Formula, Space group, System, Method, Remark, Result
Bi₂Ca₂Ba₂Se, I4/mmm, valence-band holes, r2SCAN + SOC, "The undoped crystal's own electrons and holes change the coefficient by 10 μV/K or more up to 10¹⁸ per cm³ at 600 K and up to 10¹⁹ at 900 K, and the second set's often at heavier doping and lower temperature too. Those values hang on the gap, and on giving electrons and holes the same relaxation time. r2SCAN usually makes a gap too narrow. HSE06 gives these bands a gap of 0.45 eV", maximum power factor per unit relaxation time (PF/τ) at 300 K 6.3 ×10¹⁰ W/(m K² s); maximum power factor per unit relaxation time (PF/τ) at 600 K 13 ×10¹⁰ W/(m K² s); maximum power factor per unit relaxation time (PF/τ) at 900 K 18 ×10¹⁰ W/(m K² s)
Re₂NaCsO₈, P3̄m1, -, r2SCAN, -, energy above the convex hull 14 meV/atom; cohesion energy 5.30 eV atom⁻¹; crystal density 4.28 g/cm^3; SOC-corrected formation energy -1.994 eV atom⁻¹
germanium-I, -, valence-band holes, r2SCAN + SOC, "The undoped crystal's own electrons and holes change the coefficient by 10 μV/K or more up to 10¹⁹ per cm³ at 600 K and up to 10¹⁹ at 900 K, and the second set's often at heavier doping and lower temperature too. Those values, of which some even have their sign reversed, hang on the gap, and on giving electrons and holes the same relaxation time. r2SCAN usually makes a gap too narrow. HSE06 gives these bands a gap of 0.69 eV", Seebeck coefficient α for a doping density of 1e+18/cm³ at 300 K 377 uV/K; Seebeck coefficient α for a doping density of 1e+19/cm³ at 300 K 195 uV/K; Seebeck coefficient α for a doping density of 1e+20/cm³ at 300 K 81 uV/K
CdSiF₆, R3̄, -, PET-MAD-S 1.6 (machine-learned potential), -, average volume per atom 12.3 Å³/atom
Ni₁₂Pt₃Fe, P4/mmm, at 8 GPa, MACE-MPA-0 (machine-learned potential), -, average volume per atom 11.6 Å³/atom
AuMnTlCl₆, C2, -, r2SCAN+U+rVV10, -, formation energy from the elements -0.94 eV atom⁻¹
AlZn₃La, Cmme, -, r2SCAN, -, elastic stiffness C44 61.3 GPa; elastic stiffness C55 60.6 GPa; elastic stiffness C66 62.3 GPa
monoclinic ZrO₂(111̄)/hexagonal CdSe(101̄0) interface, -, -, r2SCAN+rVV10 with HSE06 band edges, -, barrier height for holes going from the film to the substrate -2.27 eV; barrier height for electrons going from the substrate to the film 1.47 eV
ordered Ga₀.₅Al₀.₅Sb, I4̄2d, -, r2SCAN + SOC, "The undoped crystal's own electrons and holes change the coefficient by 10 μV/K or more up to 10¹⁸ per cm³ at 900 K, and the second set's often at heavier doping and lower temperature too. Those values hang on the gap, and on giving electrons and holes the same relaxation time. r2SCAN usually makes a gap too narrow. HSE06 gives these bands a gap of 1.23 eV", intrinsic Seebeck coefficient along the a axis at 600 K -287 uV/K; intrinsic Seebeck coefficient along the a axis at 900 K -204 uV/K; intrinsic S_cc(600 K) -226 uV/K; intrinsic S_cc(900 K) -150 uV/K
Ga4AsN3, P-43m, -, HSE06, -, calculated band gap 0.00 eV
In₂MgI₆, R3, -, r2SCAN+rVV10, -, average volume per atom 40.0 Å³/atom
Hf₃Se₄Te₂, C2/m, "-4.5% biaxial strain in the (100) plane, other dimensions held", MGGAC, -, D(E) averaged from about 0.2 eV below to about 0.2 eV above E_F 0.095 states/eV per atom
kesterite-type ZnAg₂GeSe₄, -, -, r2SCAN, -, per-axis rms displacement of Ag atoms from equilibrium at 0 K 0.056 Å; per-axis rms displacement of Zn atoms from equilibrium at 0 K 0.052 Å; per-axis rms displacement of Ge atoms from equilibrium at 0 K 0.042 Å; per-axis rms displacement of Se atoms from equilibrium at 0 K 0.046 Å
LiAgRhF5, C2/c, -, r2SCAN, -, average volume per atom 13.0 Å³/atom
GaCo₂Cr Heusler alloy, -, "Fe(Cr) defect, 1 in 8", PBEsol, -, cell parameter a 5.642 Å; average distance from the dopant site to its 8 nearest neighbors 2.441 Å; change in average atomic volume -0.047 %
KNi2In9, P6/mmm, -, r2SCAN, -, Re(ε) at 633 nm -14; imaginary part of the dielectric constant at a wavelength of 633 nm 27